| compound | method | gap to the next-higher conduction band [eV] | hole mass [mₑ] | m*_DOS,h [mₑ] | VB effective density of states at 300 K [per cm³] | energy separation between the two highest valence bands [eV] |
|---|---|---|---|---|---|---|
| beta-lanthanum pentaborate | r2SCAN meta-GGA | 0.00 | 8.2 | 11 | 8.9e+20 | 0.00 |